Calculated properties

CsYP4O12 (No. 14) / r2SCAN / ΔE(VB1–VB2) 0.00 eV
K2AgPaSe4 (No. 10) / r2SCAN+rVV10 / ΔE(VB1–VB2) 0.22 eV
C17H11ClO2 (P21) / r2SCAN+rVV10 / ΔE(VB1–VB2) 0.00 eV
(H3O)K(HSO4)2 (P21/c) / r2SCAN / ΔE(VB1–VB2) 0.00 eV
K3Mg2HgF9 (No. 164) / r2SCAN / ΔE(VB1–VB2) 0.00 eV
ScIn2AlO6 (No. 146) / r2SCAN / ΔE(VB1–VB2) 0.00 eV
Cs3KZn2Br8 (No. 164) / r2SCAN+rVV10 / ΔE(VB1–VB2) 0.00 eV
C6H4KN3O3S (P212121) / r2SCAN+rVV10 / ΔE(VB1–VB2) 0.00 eV
Ba2CaRe2N6 (No. 12) / r2SCAN / ΔE(VB1–VB2) 0.08 eV
Fr2YCuBr6 (No. 225) / r2SCAN+rVV10 / ΔE(VB1–VB2) 0.00 eV
Pm(SO4)F (No. 62) / r2SCAN / ΔE(VB1–VB2) 0.00 eV
K5BiO5 (No. 5) / r2SCAN / ΔE(VB1–VB2) 0.27 eV